Calculations on BiVCl₆ (space group R-3, No. 148) with DFT-HSE06 yield a theoretical energy gap of 2.57 eV.
With DFT-r2SCAN, we obtain for Nd2MoO6 (space group I41/acd) (remark: without LO-TO splitting) a maximum zone-center phonon frequency (no LO-TO splitting) of 917 cm-1.
Calculations on cubic HfO₂(111) deposited on RbErS₂(0001) with r2SCAN+rVV10 with HSE06 band edges (remark: 4f levels left out) yield a valence band discontinuity ΔEv (positive if higher in the film) of -4.82 eV and a conduction band discontinuity ΔEc (positive if higher in the film) of -2.55 eV.
With r2SCAN with spin–orbit coupling, we obtain for holes in Li3TbBi2 (space group P-3m1) (remark: The undoped crystal's own electrons and holes change the coefficient by 10 μV/K or more up to 10²⁰ per cm³ at 300 K, up to 10²⁰ at 600 K and up to 10²⁰ at 900 K, and the second set's often at heavier doping and lower temperature too. Those values, of which some even have their sign reversed, hang on the overlap, and on giving electrons and holes the same relaxation time. r2SCAN can close a real gap. In the DFT code and without spin-orbit coupling, HSE06 gives these bands a gap of 0.02 eV) a Seebeck coefficient at 900 K and a carrier concentration of 1e+18 cm⁻³ of -25 μV/K, a Seebeck coefficient at 900 K and a carrier concentration of 1e+19 cm⁻³ of -23 μV/K, a Seebeck coefficient at 900 K and a carrier concentration of 1e+20 cm⁻³ of -7 μV/K and a Seebeck coefficient at 900 K and a carrier concentration of 1e+21 cm⁻³ of 44 μV/K.
Calculations on the ScMnRuSi₂(100) surface (space group I-4m2, No. 119) (thickness t = 7.7 Å) with DFT-r2SCAN yield a surface formation energy of 2.15 J/m^2.
With r2SCAN+rVV10, we obtain for Rb₂Se₃ (space group Cmc2₁, No. 36) a bulk modulus B of 18 GPa.
With DFT-r2SCAN, we obtain for the Cu₃H₂(01-18) surface (space group R-3c, No. 167) a WF of 4.51 eV.
Calculations on the PrPt₄B(0001) surface (space group P6/mmm, No. 191) (terminated by 3 Pt over PrB₂ and, on the other side, terminated by PrPt₂ over 3 Pt) with DFT-r2SCAN yield a surface energy averaged over both terminations of 1.57 J/m^2 and a directionally averaged mean tensile surface stress f of 2.1 N/m.
Calculations on a N substitutional on Se (NSe) in ZnBeSe₂ (space group I-42d, No. 122) with r2SCAN with HSE06 band edges yield a (0/-) level relative to the valence band maximum of 0.10 eV and a (0/-) level's depth below the conduction band minimum of 3.51 eV.
Calculations on ZnB₃O₄(OH)₃ (space group P2₁/c, No. 14) with DFT-r2SCAN yield a hole eff. mass (b direction) of 4.8 m0, a mh at 19° to [001] of 8.0 m0 and a valence-band hole effective mass at an angle of 19° to the reciprocal axis a* of 22 m0.
With r2SCAN+rVV10, we obtain for TiAl(101) on YF3(001) (β-YF3 structure) (remark: this method failed a lab check: a work of adhesion's change between two substrates) an ideal work of separation of 0.890 J/m^2, a work of adhesion (capped at twice the metal surface energy) of 0.894 J/m^2 and a Young's contact angle of 124 degrees.
With r2SCAN+rVV10, we obtain for InSnSb2 (space group R-3m) an avg. Bader charge (In) of 0.46 e, an avg. Bader charge (Sn) of 0.39 e and an avg. Bader charge (Sb) of -0.42 e.